Computed values

Calculations on orthorhombic La2PtAu in Pmc2_1, #26 with PET-OMat-S (machine-learned potential) yield a unit-cell volume of 213.4 Å³, a number of formula units Z of 2 and a volume per atom of 26.67 Å³.
Calculations on tetragonal Cs2ClF2 in I4/mcm, #140 with r²SCAN yield a unit-cell volume (40 atoms) of 1225 Å³.
Calculations on tetragonal Ti2NiPtAl10 in I4/mmm, #139 with r2SCAN+rVV10 yield a unit-cell volume of 439.7 Å³ and a number of formula units Z of 2.
Calculations on Pd2InSn in P4/mmm with N12 yield a unit-cell volume (Z = 1) of 71.12 Å³.